Simulation summary

At the DFT-PBEsol level, Ge$_{13}$Si [R3m, no. 160] shows a unit cell volume (hexagonal axes, Z = 3) of 949.1 Å³. At the PET-MAD-S 1.6 (machine-learned potential) level, CdO [F-43m] shows a unit-cell volume of 129.9 Å³, a number of atoms in the cell of 8 and a volume per atom of 16.23 Å³. According to rigid-ion Morse (force field), ZnSiO3 [C2/m] (remark: doubtful: it relaxed to a cell whose proportions differ from the given one's by over 8%) has a conventional cell volume of 215.7 Å³ and a number of atoms in the cell of 20. At the PBEsol+D3 level, trifluoroiodomethane [Cmc2$_{1}$, no. 36] shows a volume of the conventional unit cell (Z = 4) of 372.1 Å³ and a volume per atom of 18.60 Å³. At the DFT (LDA) level, Ga3Al2N3As2 [R3m] shows a volume of the unit cell (hexagonal axes) of 441.0 Å³ and a number of atoms in the cell of 30. According to DFT-r2SCAN, Lu$_{2}$S$_{2}$Se [Immm, no. 71] has a cell volume of 256.2 Å³ and a number of atoms in the cell of 10. According to DFT-r2SCAN, LaMgNiGe$_{2}$ [P4/nmm, no. 129] has a unit cell volume (10 atoms) of 196.0 Å³. At the DFT-PBEsol level, Mg$_{6}$SeTe$_{5}$ [P$\bar{3}$m1, no. 164] shows a unit cell volume (Z = 1) of 297.7 Å³. According to r2SCAN+rVV10, C$_{12}$H$_{6}$F$_{4}$ [P$\bar{1}$, no. 2] has a unit cell volume of 225.1 Å³ and a number of atoms in the cell of 22. At the DFT-PBEsol level, Zr3Pt2Si4 [C2/m] shows a unit cell volume (18 atoms) of 296.1 Å³ and a volume per atom of 16.45 Å³. According to DFT-r2SCAN, Li7Ge3OsO12 [C2] has a cell volume V of 411.2 Å³, a number of atoms in the cell of 46 and a volume per atom of 8.940 Å³. According to r2SCAN+rVV10, tungsten titanium molybdenum telluride (WTiMo2Te8) [Imm2, orthorhombic] has a unit cell volume (24 atoms) of 627.3 Å³ and a volume per atom of 26.14 Å³. According to DFT-r2SCAN, ordered GeS0.2Se0.2Te0.6 [R3m] (remark: doubtful: two programs disagree under PBEsol) has a unit cell volume (hexagonal axes, 30 atoms) of 1009 Å³. At the r2SCAN+rVV10 level, TlNiS [P4/nmm, no. 129] shows a unit cell volume of 116.5 Å³, a number of formula units Z of 2 and a volume per atom of 19.41 Å³. According to DFT-HSE06, LaIr$_{2}$Zn$_{2}$ [I4/mmm, no. 139] has a cell volume (10 atoms) of 187.0 Å³. According to PET-OMat-S (machine-learned potential), In$_{2}$Al$_{3}$P$_{5}$ [R3m, no. 160] has a unit cell volume (hexagonal axes, 30 atoms) of 688.6 Å³. At the DFT-r2SCAN level, BaMgTi$_{2}$O$_{6}$ [R3, no. 146] shows a volume of the unit cell (hexagonal axes, Z = 3) of 359.1 Å³ and a volume per atom of 11.97 Å³. According to DFT-r2SCAN, sodium cobalt beryllium arsenide (NaCo4Be2As2) [P4/mmm, tetragonal] has a cell volume of 115.1 Å³, a number of formula units Z of 1 and a volume per atom of 12.79 Å³. At the r2SCAN+rVV10 level, LiTl$_{2}$CuSe$_{4}$ [I$\bar{4}$, no. 82] shows a unit cell volume of 415.4 Å³ and a number of atoms in the cell of 16. At the DFT-r2SCAN level, OsSbS [P21/c] shows a unit cell volume (Z = 4) of 224.1 Å³. At the PET-OMat-S (machine-learned potential) level, InGaB$_{6}$Sb$_{8}$ [Amm2, no. 38] shows a volume of the conventional unit cell of 686.1 Å³, a number of atoms in the cell of 32 and a volume per atom of 21.44 Å³. According to DFT-PBEsol, TaNb$_{3}$Ru$_{5}$Co [Cm, no. 8] has a unit cell volume (20 atoms) of 295.6 Å³. According to DFT-r2SCAN, Ba3BO4F [I4/mcm] has a unit-cell volume (Z = 4) of 548.3 Å³. At the DFT-r2SCAN level, CoZn$_{6}$ [Cmmm, no. 65] shows a unit-cell volume of 197.8 Å³ and a number of atoms in the cell of 14.